{"compound": "1T-HfS2", "space_group": "#164", "system": "at 4 GPa", "method": "r2SCAN+rVV10", "calculated min. direct gap [eV]": 1.984}
{"compound": "Y3Si2O6Cl5", "space_group": "#12", "method": "r2SCAN", "effective mass of electrons [m_0]": 1.80}
{"compound": "BiGaBa4", "space_group": "#15", "method": "HSE06", "maximum absolute local magnetic moment on Ga (atomic-sphere integration) [μB]": 0.12}
{"compound": "EuHF10B2", "space_group": "#11", "method": "r2SCAN", "formation energy relative to the convex hull [meV per atom]": 0.0, "cohesive energy Ec [eV per atom]": 4.97, "theoretical density [g/cm³]": 3.72}